Calculated properties

Crystal & Symmetry & System & Theory & Lattice thermal conductivity κ_L of an individual 100 nm crystallite along the a axis [W/mK] & Lattice contribution to the thermal conductivity along b within one grain of size 100 nm [W/mK] & c-axis lattice thermal conductivity of a single 100 nm grain [W/mK] \\
\hline
barium hafnium oxide (Ba4Hf3O10) & I4/mmm & T = 600 K & DFT-r2SCAN & 2.5 & 2.5 & 1.4 \\